At the r2SCAN+U level, LiZnCr(PO₄)₂ (P3, no. 143) shows a bulk elastic modulus of 125 GPa.

At the r2SCAN + SOC level, BaAu₂GeSe₂S₂ (C2, no. 5) (remark: The undoped crystal's own electrons and holes change the coefficient by 10 μV/K or more up to 10¹⁸ per cm³ at 900 K, and the second set's often at heavier doping and lower temperature too. Those values hang on the gap, and on giving electrons and holes the same relaxation time. r2SCAN usually makes a gap too narrow. HSE06 gives these bands a gap of 1.38 eV) shows a S (undoped, highest-σ direction, 600 K) of 205 uV/K, a S (undoped, highest-σ direction, 900 K) of 157 uV/K, an undoped Seebeck coefficient along the second-best conducting direction at 600 K of -97 uV/K, an undoped Seebeck coefficient along the second-best conducting direction at 900 K of -60 uV/K, an intrinsic thermopower along the third most conductive direction at 600 K of -594 uV/K and an intrinsic thermopower along the third most conductive direction at 900 K of -410 uV/K.

At the PBEsol level, KGeP (R3m) shows a calculated band gap of 0.74 eV.

According to r2SCAN+rVV10, cesium cadmium gold sulfide (CsCdAuS₂) (Cmme, no. 67) has an E(VB) − E(VB−1) of 0.15 eV.

At the r2SCAN+U level, SrBi₃Fe₃TiO₁₂ (R3, no. 146) shows a modulus of rigidity of 53 GPa and a modulus of elasticity of 137 GPa.

At the r2SCAN shifted to the HSE06 gap level, SrAlO(BO₃) (Pccn, no. 56) shows a refractive index na at 589 nm of 1.64, a b-axis refractive index at 589 nm of 1.64 and a refractive index nc at 589 nm of 1.62.

According to r2SCAN+rVV10, scandium titanium telluride (ScTi₂Te₄) (C2/m, no. 12) has a DOS at EF of 0.40 per eV per atom.

At the r2SCAN level, Sc2Ir3Ga (P63/mmc) shows a ħω_p (intraband, unscreened) of 2.82 eV, a lowest bare plasma energy over all polarisations of 2.62 eV, a lowest plasmon excitation energy of 15.84 eV, a percentage of solar radiation absorbed by an opaque slab of 40 %, a T_vis of a 10 nm film of 24 % and a spectral extent of optical hyperbolicity of 0.00 eV.

According to PET-OMat-S (machine-learned potential), calcium iron silicide (CaFe₂Si₂) (I4/mmm, no. 139) (+1% uniaxial strain along [100]) (remark: without LO-TO splitting) has a maximum zone-center phonon frequency (no LO-TO splitting) of 397 cm⁻¹.

According to LDA, strontium aluminum vanadium oxide (Sr₂AlVO₆) (Fm3̄m, no. 225) has a wavenumber of the lowest-lying optical phonon at the Brillouin zone centre (negative if imaginary) of 116.8 cm⁻¹.

According to r2SCAN+rVV10 with HSE06 band edges, Sb on Sn's site in Mg2Sn2As3P (C2) has a (+1/0) thermodynamic transition level above the valence band edge of 1.21 eV and a (+1/0) thermodynamic transition level below the conduction band edge of 0.28 eV.

At the r2SCAN level, the (100) face of yttrium silicide (Y₃Si) (Pnma, no. 62) (top layer 2 Y, then Si) shows a surface energy per unit area of 1.32 J/m^2.

According to PBEsol, praseodymium gallium germanide (Pr₄GaGe₃) (Pmm2, no. 25) has a bulk elastic modulus of 72 GPa.

At the r2SCAN+rVV10 level, Au₂GeTe₂ (P2₁/c, no. 14) shows a bulk elastic modulus of 29 GPa.

At the r2SCAN level, intermetallic BaAu₃Al₂ (Cmcm, no. 63) shows a bulk elastic modulus of 81 GPa.

According to r2SCAN+rVV10, HfSn₃S₆Se₂ (P3m1, no. 156) has a calculated largest spacing between adjacent energy levels near the Fermi level of 0.738 eV and a calculated E_gap (HOMO-LUMO) of 0.738 eV.

At the r2SCAN level, intermetallic Sc₂MgAl₅ (Amm2, no. 38) shows a reflectivity at 450 nm of 58 %, a reflectivity at 550 nm of 60 %, a reflectivity at 633 nm of 60 % and a reflectivity at 650 nm of 60 %.

At the vdW-DF3-opt2 level, ordered Ba₀.₂₅Ca₀.₇₅O₃ (C2, no. 5) shows an orientationally averaged effective hole mass (harmonic average) of 2.538 m0.

At the r2SCAN+rVV10 level, Sb(HF2)F4 (C2/m) shows a magnitude of CQ(H) of 0.068 MHz and a highest H NQR frequency of 0.055 MHz.

At the r2SCAN level, intermetallic SrIn₃Ga (I4mm, no. 107) shows a main component Vzz of the EFG tensor at Sr of 1.47 ×10²¹ V/m², a Sr quadrupolar asymmetry parameter ηQ of 0.00, a magnitude of CQ(Sr) of 10.8 MHz, a highest Sr NQR frequency of 1.81 MHz, a main component Vzz of the EFG tensor at Ga of -2.04 ×10²¹ V/m² and a Ga quadrupolar asymmetry parameter ηQ of 0.00.

According to r2SCAN with HSE06 band edges, the Gaᵢ defect in zinc-blende gallium phosphide (F4̄3m, no. 216) (in the growth that favours it most) has an energy of defect formation with the Fermi level at the gap centre of 3.56 eV.

At the r2SCAN level, CuMgF5 (C2/c) shows a number of 3d electrons per copper atom in filled states of 8.6, a copper 3d band centre (filled states only, valence band top at zero) of -3.35 eV, a number of 2p electrons per fluorine atom in filled states of 5.7 and a fluorine 2p band centre (filled states only, valence band top at zero) of -1.99 eV.

According to r2SCAN+rVV10, C₂₂H₃₆CoN₆O₁₂ (P1̄, no. 2) has a distance to the convex hull of 123 meV per atom, a cohesive energy per atom of 4.65 eV/atom and a mass density of 1.64 g/cm³.

According to r2SCAN with HSE06 band edges, the K_Ba defect in BaMo₃O₁₀ (barium trimolybdate) (P2₁/c, no. 14) (in the growth that favours it most) (remark: further charges may be stable) has an energy of defect formation with the Fermi level at the gap centre of 0.91 eV.